DFT results

V$_{2}$Ru (P-3m1, no. 164) was studied in PBEsol+DMFT, where its Sommerfeld parameter γ equals 6.150 mJ/(mol K²). Within r²SCAN, Zr$_{2}$ON$_{2}$ (I4/mmm, no. 139) is found to have a vibrational entropy at 50 K of 6.0 J/(mol K), a vibrational entropy at 100 K of 23.0 J/(mol K), a vibrational entropy at 200 K of 61.0 J/(mol K), a vibrational entropy at 298 K of 94.5 J/(mol K), a vibrational entropy at 600 K of 168.0 J/(mol K) and a vibrational entropy at 1000 K of 228.5 J/(mol K). Within PBEsol+DMFT, NbRh (P4/mmm, no. 123) is found to have a Sommerfeld parameter γ of 4.272 mJ/(mol K²). Ba$_{2}$Mg$_{6}$AgGa (R-3m, no. 166) was studied in r²SCAN, where its E$_{hull}$ equals 68 meV/atom, its cohesive energy of the solid equals 2.14 eV atom⁻¹, its total DOS at the Fermi energy equals 0.47 per eV per atom, its γ$_{bare}$ equals 11.0 mJ/(mol K²) and its volumetric mass density equals 3.41 g/cm3. Within PBEsol+DMFT, TiFeSb (P6$_{3}$mc, no. 186) is found to have a Sommerfeld parameter γ of 14.601 mJ/(mol K²). Within r²SCAN, Rh4Sn3Bi (Pm) is found to have an E$_{hull}$ of 2 meV/atom, a cohesive energy of the solid of 4.65 eV atom⁻¹, a total DOS at the Fermi energy of 0.43 per eV per atom, a γ$_{bare}$ of 8.16 mJ/(mol K²), a volumetric mass density of 10.57 g/cm3 and a ΔH$_{f}$ (incl. SOC) of -0.395 eV atom⁻¹. Within r²SCAN, Tm$_{2}$Ni$_{21}$B$_{6}$ (Fm-3m, no. 225) is found to have an E$_{hull}$ of 0.0 meV/atom, a total DOS at the Fermi energy of 0.51 per eV per atom, a γ$_{bare}$ of 35.1 mJ/(mol K²), a volumetric mass density of 9.27 g/cm3 and a net magnetic moment excluding 4f moments of 1.01 μB per formula unit. Ni$_{5}$Au$_{3}$ (Cmmm, no. 65) was studied in PBEsol+DMFT, where its Sommerfeld parameter γ equals 118.80 mJ/(mol K²). Ba2NiLi3Si2 (P3m1) was studied in PBEsol+DMFT, where its Sommerfeld parameter γ equals 10.008 mJ/(mol K²). rhombohedral neodymium aluminum borate (NdAl3(BO3)4) was studied in r²SCAN, where its vibrational entropy at 50 K equals 10 J/(mol K), its vibrational entropy at 100 K equals 42 J/(mol K), its vibrational entropy at 200 K equals 138 J/(mol K), its vibrational entropy at 298 K equals 238 J/(mol K), its vibrational entropy at 600 K equals 488 J/(mol K) and its vibrational entropy at 1000 K equals 714 J/(mol K). Within PET-MAD, harmonic, at constant volume, on a structure that the potential relaxed and DFT didn't, MoAu$_{3}$P$_{2}$ (Pm, no. 6) is found to have a MLIP harmonic C$_{V}$(298 K) of 137.4 J/(mol K). α-zirconium (P6$_{3}$/mmc, no. 194) was studied in r2SCAN with the coupling to phonons, where its Sommerfeld constant from r2SCAN with any spin-orbit coupling correction included equals 2.62 mJ/(mol K²). In the lab, Zr (P63/mmc) shows a Sommerfeld coefficient of 2.8 mJ/(mol K²) (hex). Within r²SCAN, Hf$_{4}$TiZn$_{5}$ (P4/mmm, no. 123) is found to have an E$_{hull}$ of 18 meV/atom, a cohesive energy of the solid of 3.98 eV atom⁻¹, a total DOS at the Fermi energy of 0.24 per eV per atom, a γ$_{bare}$ of 5.6 mJ/(mol K²), a volumetric mass density of 10.54 g/cm3 and a ΔH$_{f}$ (incl. SOC) of -0.233 eV atom⁻¹. Within r²SCAN, In3Al (R-3m) is found to have a cohesive energy of the solid of 2.58 eV atom⁻¹, a total DOS at the Fermi energy of 0.45 per eV per atom, a γ$_{bare}$ of 4.20 mJ/(mol K²) and a volumetric mass density of 6.44 g/cm3. LaY (R3m, no. 160) was studied in r²SCAN, where its E$_{hull}$ equals 2 meV/atom, its cohesive energy of the solid equals 4.02 eV atom⁻¹, its total DOS at the Fermi energy equals 0.90 per eV per atom, its γ$_{bare}$ equals 4.26 mJ/(mol K²) and its volumetric mass density equals 5.29 g/cm3. FeTa$_{2}$S$_{4}$ (P-3m1, no. 164) was studied in r2SCAN+rVV10, where its E$_{hull}$ equals 87 meV/atom, its cohesive energy of the solid equals 5.88 eV atom⁻¹, its total DOS at the Fermi energy equals 0.30 per eV per atom, its γ$_{bare}$ equals 4.97 mJ/(mol K²), its volumetric mass density equals 7.73 g/cm3 and its ΔH$_{f}$ (incl. SOC) equals -1.031 eV atom⁻¹. Within r²SCAN, TaRu3Si2 (P4/mmm) is found to have an E$_{hull}$ of 36 meV/atom, a cohesive energy of the solid of 6.61 eV atom⁻¹, a total DOS at the Fermi energy of 0.55 per eV per atom, a γ$_{bare}$ of 7.74 mJ/(mol K²), a volumetric mass density of 11.14 g/cm3 and a ΔH$_{f}$ (incl. SOC) of -0.584 eV atom⁻¹. Ba$_{3}$Cu$_{4}$Si$_{4}$ (C2/m, no. 12) was studied in r²SCAN, where its E$_{hull}$ equals 105 meV/atom, its cohesive energy of the solid equals 3.94 eV atom⁻¹, its total DOS at the Fermi energy equals 0.56 per eV per atom, its γ$_{bare}$ equals 14.4 mJ/(mol K²) and its volumetric mass density equals 5.27 g/cm3. Within r²SCAN, Sc$_{2}$Rh$_{5}$Si (Pbam, no. 55) is found to have an E$_{hull}$ of 0.0 meV/atom, a cohesive energy of the solid of 5.92 eV atom⁻¹, a total DOS at the Fermi energy of 0.51 per eV per atom, a γ$_{bare}$ of 9.60 mJ/(mol K²) and a volumetric mass density of 9.06 g/cm3. CaNiPt$_{3}$O$_{8}$ (R-3m, no. 166) was studied in r2SCAN+U, where its isochoric molar heat capacity at 50 K equals 34 J/(mol K), its isochoric molar heat capacity at 100 K equals 86 J/(mol K), its isochoric molar heat capacity at 200 K equals 179 J/(mol K), its isochoric molar heat capacity at 298 K equals 238 J/(mol K), its isochoric molar heat capacity at 600 K equals 298 J/(mol K) and its isochoric molar heat capacity at 1000 K equals 315 J/(mol K). Within r²SCAN, MnFe3 (P4/mmm) is found to have an E$_{hull}$ of 79 meV/atom, a cohesive energy of the solid of 4.23 eV atom⁻¹, a total DOS at the Fermi energy of 0.74 per eV per atom, a γ$_{bare}$ of 7.00 mJ/(mol K²) and a volumetric mass density of 7.61 g/cm3. Within r2SCAN+rVV10, Ag(XeF$_{2}$)$_{2}$(PF$_{6}$) (I4/mcm, no. 140) is found to have an isochoric molar heat capacity at 50 K of 109 J/(mol K), an isochoric molar heat capacity at 100 K of 168 J/(mol K), an isochoric molar heat capacity at 200 K of 241 J/(mol K), an isochoric molar heat capacity at 298 K of 281 J/(mol K), an isochoric molar heat capacity at 600 K of 328 J/(mol K) and an isochoric molar heat capacity at 1000 K of 340 J/(mol K). NbAlB$_{3}$ (Cmcm, no. 63) was studied in r²SCAN, where its E$_{hull}$ equals 103 meV/atom, its cohesive energy of the solid equals 6.12 eV atom⁻¹, its total DOS at the Fermi energy equals 0.26 per eV per atom, its γ$_{bare}$ equals 3.05 mJ/(mol K²) and its volumetric mass density equals 5.31 g/cm3. Ag$_{6}$Zn$_{3}$Al$_{2}$ (R-3m, no. 166) was studied in r²SCAN, where its E$_{hull}$ equals 39 meV/atom, its cohesive energy of the solid equals 2.64 eV atom⁻¹, its total DOS at the Fermi energy equals 0.30 per eV per atom, its γ$_{bare}$ equals 7.8 mJ/(mol K²) and its volumetric mass density equals 8.41 g/cm3. Within PBEsol+DMFT, sodium nickel oxide (NaNiO2) (P2$_{1}$/c, no. 14) is found to have a Sommerfeld parameter γ of 38.488 mJ/(mol K²). SC16 gallium arsenide (GaAs) was studied in r²SCAN, where its vibrational entropy at 50 K equals 7.2 J/(mol K), its vibrational entropy at 100 K equals 22.6 J/(mol K), its vibrational entropy at 200 K equals 49.0 J/(mol K), its vibrational entropy at 298 K equals 67.0 J/(mol K), its vibrational entropy at 600 K equals 100.8 J/(mol K) and its vibrational entropy at 1000 K equals 126.0 J/(mol K). Experimentally, GaAs (zincblende, F-43m) has a standard entropy of 63 J/(mol K) (298 K). Pt$_{5}$B (P2$_{1}$/c, no. 14) was studied in r²SCAN, where its E$_{hull}$ equals 45 meV/atom, its cohesive energy of the solid equals 5.88 eV atom⁻¹, its total DOS at the Fermi energy equals 0.70 per eV per atom, its γ$_{bare}$ equals 9.96 mJ/(mol K²), its volumetric mass density equals 19.19 g/cm3 and its ΔH$_{f}$ (incl. SOC) equals -0.091 eV atom⁻¹. Within r²SCAN, MnNb$_{4}$C$_{2}$S$_{4}$ (P2/m, no. 10) is found to have an E$_{hull}$ of 11 meV/atom, a cohesive energy of the solid of 6.14 eV atom⁻¹, a total DOS at the Fermi energy of 0.29 per eV per atom, a γ$_{bare}$ of 7.5 mJ/(mol K²) and a volumetric mass density of 5.66 g/cm3. TlHP2O7 (P21/c) was studied in r²SCAN, where its vibrational entropy at 50 K equals 24 J/(mol K), its vibrational entropy at 100 K equals 65 J/(mol K), its vibrational entropy at 200 K equals 138 J/(mol K), its vibrational entropy at 298 K equals 198 J/(mol K), its vibrational entropy at 600 K equals 338 J/(mol K) and its vibrational entropy at 1000 K equals 460 J/(mol K). Within r²SCAN, YTiSn (P4/nmm) is found to have an E$_{hull}$ of 0.0 meV/atom, a cohesive energy of the solid of 4.66 eV atom⁻¹, a total DOS at the Fermi energy of 0.40 per eV per atom, a γ$_{bare}$ of 2.79 mJ/(mol K²), a volumetric mass density of 5.85 g/cm3 and a ΔH$_{f}$ (incl. SOC) of -0.643 eV atom⁻¹. CaLaNi$_{2}$Pt$_{6}$B$_{2}$ (Cmmm, no. 65) was studied in r²SCAN, where its E$_{hull}$ equals 109 meV/atom, its cohesive energy of the solid equals 5.82 eV atom⁻¹, its total DOS at the Fermi energy equals 0.45 per eV per atom, its γ$_{bare}$ equals 12.6 mJ/(mol K²), its volumetric mass density equals 13.11 g/cm3 and its ΔH$_{f}$ (incl. SOC) equals -0.653 eV atom⁻¹. Within r²SCAN, Zr$_{5}$TaRh$_{6}$ (C2/m, no. 12) is found to have an E$_{hull}$ of 0.0 meV/atom, a cohesive energy of the solid of 6.58 eV atom⁻¹, a total DOS at the Fermi energy of 0.45 per eV per atom, a γ$_{bare}$ of 12.8 mJ/(mol K²), a volumetric mass density of 9.74 g/cm3 and a ΔH$_{f}$ (incl. SOC) of -0.824 eV atom⁻¹.